Computed values

- maricite-type NaFePO4: r2SCAN+U unit cell volume 320.6 Å³, number of formula units Z 4
- ScPtAuCu intermetallic (Pmmm): DFT (PBEsol) volume of the conventional unit cell 62.20 Å³, number of atoms in the cell 4, volume per atom 15.55 Å³
- InGa5Sb3As3 (Pmm2): DFT (PBEsol) unit cell volume 316.9 Å³, number of formula units Z 1
- Rb2PdClF2Br (Amm2): PET-MAD-S 1.6+D3(BJ) (machine-learned potential) unit-cell volume 343.1 Å³, number of atoms in the cell 14
- SrCa2Al intermetallic (P4/mmm): OFR2 conventional cell volume 143.2 Å³, number of atoms in the cell 4
- NbAu intermetallic (P4/mmm): DFT (r2SCAN) conventional cell volume (2 atoms) 34.83 Å³
- ZnCdTe2 (P-4m2): DFT (PBEsol) unit cell volume 247.8 Å³, number of formula units Z 2, volume per atom 30.98 Å³
- AgNiAl2 (R3m): DFT (PBE) unit-cell volume (hexagonal axes, 12 atoms) 180.9 Å³, volume per atom 15.08 Å³
- ScCuIn intermetallic (F-43m): MS-PBEl unit cell volume (Z = 4) 245.9 Å³, volume per atom 20.49 Å³
- vanadium sulfide VS (Cmcm): PBE+D3(BJ)-ATM cell volume V 102.7 Å³, number of formula units Z 4
- Sc2CoNiZn2 intermetallic (Pmna): DFT (r2SCAN) conventional cell volume 177.0 Å³, number of atoms in the cell 12, volume per atom 14.75 Å³
- rhodium silicide RhSi2 (Fm-3m): DFT (PBEsol) conventional cell volume 178.9 Å³, number of atoms in the cell 12
- Nb4Mn5Al intermetallic (P4/mmm): MACE-MPA-0 (machine-learned potential) unit cell volume 142.5 Å³, number of atoms in the cell 10
- NbNBr2 (Imm2): r2SCAN+D4 unit cell volume 196.5 Å³, number of atoms in the cell 8
- Sb2MnFeO6 (R3): PET-OMat-S (machine-learned potential) (remark: not the ground state) unit cell volume (hexagonal axes) 407.2 Å³, number of atoms in the cell 30
- rhodium palladium nickel germanide RhPdNi2Ge2 (P4mm): DFT (LDA) unit cell volume (Z = 1) 76.54 Å³, volume per atom 12.76 Å³